First-principles data

hexagonal MoPRu (#189)
functional: r2SCAN meta-GGA
first-neighbor distance r(Ru–P): 2.27 Å
first-neighbor distance r(Mo–P): 2.45 Å

triclinic MoO12W3 (#1)
functional: HISS
remark: doubtful
harmonic average of the effective mass of holes over crystal directions: 1.474 m0

orthorhombic Cs3O2Tl (#59)
functional: r2SCAN+rVV10
average volume per atom: 30.8 A^3/atom

monoclinic MgO4Ru (#14)
functional: GGA-PBEsol
incompressibility: 140 GPa

orthorhombic P2Ru3Ta (#26)
functional: r2SCAN meta-GGA
density of electronic states at ε_F: 0.54 per eV per atom

amorphous Si90Zr10 oxynitride with 86% N
functional: r2SCAN with HSE06's shift
remark: a learned potential made the glass
computed Tauc gap energy E_T: 3.728 eV
index of refraction at 633 nm: 2.078

tetragonal As2Pa (#129)
functional: r2SCAN meta-GGA
modulus of rigidity (G): 62.9 GPa
modulus of elasticity in tension: 160 GPa
negative ratio of transverse to axial strain: 0.27
crystal density: 9.65 g/cc
bulk modulus of elasticity: 115 GPa
universal elastic anisotropy index: 0.13

Cu3W2O9 (Pnma)
functional: r2SCAN+U
computed E_g^dir: 2.27 eV

orthorhombic Au5Cs7O2 (#71)
functional: HSE06 with spin–orbit coupling
σ/τ (undoped, 900 K): 0.00025 ×10¹⁸ per Ω m s

monoclinic HI2Tl2 (#12)
functional: r2SCAN+rVV10
m_h* (2° from a*): 0.59 m0
b-axis hole effective mass: 1.5 m0
effective mass of holes at 2° to the c-axis: 1.9 m0

rhombohedral MgPt6Zn8 (#148)
functional: r2SCAN meta-GGA
platinum 5d occupation number per atom: 9.4
platinum 5d band centre (filled states only, Fermi level at zero): -3.31 eV
zinc 3d occupation number per atom: 10
zinc 3d band centre (filled states only, Fermi level at zero): -7.20 eV

Rb2UPuS4 (P2/m)
functional: HSE06 hybrid DFT
computed bandgap: 0.64 eV

VMoN2 (P-6m2)
functional: r2SCAN meta-GGA
modulus of rigidity (G): 237 GPa
modulus of elasticity in tension: 584 GPa

orthorhombic AgBHg2S4 (#31), Ag vacancy
functional: DD-RSH-CAM
remark: further charges may be stable
(3+/+) defect level above the top of the valence band: 0.44 eV
(3+/+) defect level below the bottom of the conduction band: 1.44 eV
(+/−) defect level above the top of the valence band: 0.51 eV
(+/−) defect level below the bottom of the conduction band: 1.37 eV

HfSnO4 (I-4m2), at 600 K
functional: r2SCAN meta-GGA
lattice heat conductivity: 9.4 W/(m K)
isotopically pure κ_ph: 9.4 W/(m K)
polycrystalline lattice thermal conductivity (100 nm grain size): 7.1 W/(m K)
lattice thermal diffusivity α_L: 3.4 mm²/s
constant-volume heat capacity: 2.75 MJ/(m³ K)
heat-capacity-weighted anharmonic linewidth-to-frequency ratio in percent: 2.6

NH4VO(PO4)·H2O (P21)
functional: r2SCAN+U+rVV10
phonon free energy F_ph(50 K): 183 meV atom⁻¹
phonon free energy F_ph(100 K): 182 meV atom⁻¹
phonon free energy F_ph(200 K): 176 meV atom⁻¹
phonon free energy F_ph(298 K): 166 meV atom⁻¹
phonon free energy F_ph(600 K): 110 meV atom⁻¹